DFT results

Formula  Space group  Case  Functional  Result  measured
Ag2BeSiTe4  I-4  for T = 300 K  r2SCAN+rVV10  κ_lat (a axis) 1.6 W/(m K); κ_L,b 1.6 W/(m K); lattice thermal conductivity along the c axis 1.3 W/(m K)  -
1T-tin(IV) selenide  -  for T = 600 K  r2SCAN+rVV10  lattice thermal conductivity κ_L 3.4 W/(m K); isotopically pure κ_ph 3.4 W/(m K); lattice thermal conductivity including grain-boundary scattering (100 nm grains) 2.6 W/(m K); lattice thermal diffusivity (D_lat) 2.2 mm²/s; constant-volume heat capacity 1.56 MJ/(m³ K); heat-capacity-weighted anharmonic phonon linewidth as a percentage of frequency 3.4  -
4H-ZnS  P63mc  at 600 K  r2SCAN meta-GGA  κ_lat (a axis) 13 W/(m K); κ_L,b 13 W/(m K); lattice thermal conductivity along the c axis 13 W/(m K)  -
gamma-diindium triselenide  P61  for T = 300 K  r2SCAN+rVV10  κ_lat (a axis) 1.3 W/(m K); κ_L,b 1.3 W/(m K); lattice thermal conductivity along the c axis 1.2 W/(m K)  In2Se3 (α): thermal conductivity 1.05 W/(m K) (300 K); In2Se3 (β, R-3m): thermal conductivity 4 W/(m K) (in the basal plane, 5 nm thick layer, micro-Raman with FEA)